NbWGa in I4mm
functional: PET-OMat-S (machine-learned potential)
cell volume (6 atoms): 99.76 Å³
volume per atom: 16.63 Å³

HfZrCAs in P3m1
functional: DFT (PBEsol)
cell volume: 63.15 Å³
number of atoms in the cell: 4
volume per atom: 15.79 Å³

SrZrTeO₆ in P312
functional: MACE-MPA-0 (machine-learned potential)
cell volume (9 atoms): 140.2 Å³
volume per atom: 15.58 Å³

YCoGa5 in P4/mmm
functional: DFT (r2SCAN)
cell volume: 118.5 Å³
number of formula units Z: 1

PbRuO₃ in I4/mcm
functional: DFT (PBEsol)
cell volume (20 atoms): 241.2 Å³
volume per atom: 12.06 Å³

SnGe₃S₈ in P1
functional: rev-vdW-DF2
cell volume: 306.7 Å³
number of formula units Z: 1

MoIrAl3 in P213
functional: DFT (r2SCAN)
cell volume (20 atoms): 309.0 Å³

ScAsO₄ in I4̄
functional: DFT (r2SCAN)
cell volume (12 atoms): 270.2 Å³

TaNiSi₂ in Pmm2
functional: PET-OMat-S (machine-learned potential)
cell volume (Z = 4): 226.0 Å³

PF4Cl in P4/nmm
functional: DFT-LDA
cell volume: 163.4 Å³
number of formula units Z: 2

In5O5(OH)Cl4 in P21/m
functional: optB86b-vdW
cell volume: 576.6 Å³
number of formula units Z: 2
volume per atom: 18.02 Å³

AlBNP in R3m
functional: DFT (PBEsol)
cell volume (hexagonal axes): 137.3 Å³
number of formula units Z: 3